Computed values

ClCsGeO6 (space group P312, trigonal) was studied in GGA-PBEsol, where its unit-cell volume equals 131.8 Å³, its number of atoms in the cell equals 9 and its volume per atom equals 14.65 Å³.